First-principles data

HfSnPt2S8 (space group P2/m) was studied in r2SCAN+rVV10, where its cell volume V equals 250.8 Å³ and its number of atoms in the cell equals 12. Ba2TeS (space group Pmmn) was studied in r2SCAN+rVV10, where its unit cell volume equals 302.3 Å³, its number of atoms in the cell equals 8 and its volume per atom equals 37.79 Å³. La4CoBi2 (space group P21/m) was studied in DFT-r2SCAN, where its unit cell volume (14 atoms) equals 450.8 Å³ and its volume per atom equals 32.20 Å³. Within SevenNet-l3i5 (machine-learned potential), CsCl-type RhIn (space group Pm-3m) is found to have a unit cell volume of 34.13 Å³ and a number of formula units Z of 1.